First-principles data

r2SCAN meta-GGA run on Ti (titanium) (Cmcm) finished: Ti 3d orbital occupancy per atom = 3.0, DOS-weighted average of E − E_F over occupied Ti 3d states = -1.27 eV
r2SCAN meta-GGA run on Sc4RuGa3 (Pmm2) finished: Ga 4p orbital occupancy per atom = 2.5, DOS-weighted average of E − E_F over occupied Ga 4p states = -2.45 eV
r2SCAN meta-GGA run on W2Mn5SiB2 (P4/mbm) finished: W 5d orbital occupancy per atom = 4.9, DOS-weighted average of E − E_F over occupied W 5d states = -3.39 eV, Mn 3d orbital occupancy per atom = 6.0, DOS-weighted average of E − E_F over occupied Mn 3d states = -2.38 eV, Si 3p orbital occupancy per atom = 2.9, DOS-weighted average of E − E_F over occupied Si 3p states = -4.65 eV
r2SCAN meta-GGA run on Sr2AgZn3 (Cm) finished: Ag 4d orbital occupancy per atom = 9.9, DOS-weighted average of E − E_F over occupied Ag 4d states = -5.02 eV, Zn 3d orbital occupancy per atom = 10, DOS-weighted average of E − E_F over occupied Zn 3d states = -7.31 eV
r2SCAN meta-GGA run on VCoRuRh (Pmmm) finished: Rh 4d orbital occupancy per atom = 8.2, DOS-weighted average of E − E_F over occupied Rh 4d states = -3.32 eV
r2SCAN+rVV10 run on Li(XeF2)3(AsF6) (P21) finished: As 4s orbital occupancy per atom = 0.6, barycentre of the filled part of the As 4s band referenced to the valence band edge E_v = -8.82 eV, As 4p orbital occupancy per atom = 0.9, barycentre of the filled part of the As 4p band referenced to the valence band edge E_v = -5.01 eV, Xe 5p orbital occupancy per atom = 4.6, barycentre of the filled part of the Xe 5p band referenced to the valence band edge E_v = -1.91 eV
r2SCAN meta-GGA run on Ag3(PO4)2 (P1) finished: Ag 4d orbital occupancy per atom = 9.5, barycentre of the filled part of the Ag 4d band referenced to the valence band edge E_v = -2.83 eV, P 3p orbital occupancy per atom = 1.1, barycentre of the filled part of the P 3p band referenced to the valence band edge E_v = -5.46 eV, O 2p orbital occupancy per atom = 5.0, barycentre of the filled part of the O 2p band referenced to the valence band edge E_v = -3.55 eV
r2SCAN meta-GGA run on Ni9IrGe2 (P4/mmm) finished: Ge 4p orbital occupancy per atom = 3.1, DOS-weighted average of E − E_F over occupied Ge 4p states = -4.98 eV
r2SCAN+rVV10 run on TlIrBr6 (C2/m) finished: Tl 6s orbital occupancy per atom = 1.3, barycentre of the filled part of the Tl 6s band referenced to the valence band edge E_v = -5.81 eV, Tl 6p orbital occupancy per atom = 1.3, Ir 5d orbital occupancy per atom = 7.6, barycentre of the filled part of the Ir 5d band referenced to the valence band edge E_v = -2.45 eV, Br 4p orbital occupancy per atom = 5.2
r2SCAN meta-GGA run on Al(TeO3)F (P21/c) finished: Al 3p orbital occupancy per atom = 0.6, barycentre of the filled part of the Al 3p band referenced to the valence band edge E_v = -4.70 eV, Te 5s orbital occupancy per atom = 1.4, barycentre of the filled part of the Te 5s band referenced to the valence band edge E_v = -7.80 eV, Te 5p orbital occupancy per atom = 1.8, barycentre of the filled part of the Te 5p band referenced to the valence band edge E_v = -4.22 eV
r2SCAN+rVV10 run on C7H3Cl2NO (P-1) finished: C 2p orbital occupancy per atom = 2.6, barycentre of the filled part of the C 2p band referenced to the valence band edge E_v = -5.37 eV, H 1s orbital occupancy per atom = 0.6, barycentre of the filled part of the H 1s band referenced to the valence band edge E_v = -6.78 eV, O 2p orbital occupancy per atom = 4.7, barycentre of the filled part of the O 2p band referenced to the valence band edge E_v = -5.20 eV
r2SCAN meta-GGA run on PdPt6In (P4/mmm) finished: In 5p orbital occupancy per atom = 2.1, DOS-weighted average of E − E_F over occupied In 5p states = -4.83 eV
r2SCAN meta-GGA run on Sr2Mg5Al5 (Pmmm) finished: Al 3p orbital occupancy per atom = 3.0, DOS-weighted average of E − E_F over occupied Al 3p states = -2.66 eV
r2SCAN+rVV10 run on YSe2S (Cmcm) finished: Y 4d orbital occupancy per atom = 1.9, Se 4p orbital occupancy per atom = 4.1, DOS-weighted average of E − E_F over occupied Se 4p states = -3.40 eV, S 3p orbital occupancy per atom = 4.7, DOS-weighted average of E − E_F over occupied S 3p states = -2.96 eV
r2SCAN meta-GGA run on Ba2MgH6 (P-3m1) finished: Ba 5p orbital occupancy per atom = 6.0, barycentre of the filled part of the Ba 5p band referenced to the valence band edge E_v = -11.89 eV, H 1s orbital occupancy per atom = 1.6, barycentre of the filled part of the H 1s band referenced to the valence band edge E_v = -1.64 eV
r2SCAN meta-GGA run on Ca3Ni6GaB2 (R-3m) finished: Ni 3d orbital occupancy per atom = 8.9, DOS-weighted average of E − E_F over occupied Ni 3d states = -2.19 eV, Ga 4s orbital occupancy per atom = 1.4, DOS-weighted average of E − E_F over occupied Ga 4s states = -6.81 eV, Ga 4p orbital occupancy per atom = 3.1, DOS-weighted average of E − E_F over occupied Ga 4p states = -2.45 eV